First-principles data

According to r2SCAN+rVV10 shifted to the HSE06 gap, the rubidium yttrium bismuth sulfide Rb$_{3}$YBi$_{2}$S$_{6}$ (C2/m, no. 12) has a RI (λ = 589 nm, ⊥ ab plane) of 2.53, a refractive index for 589 nm light polarised parallel to the a-axis of 2.82 and a refractive index along the b axis at 589 nm of 2.82.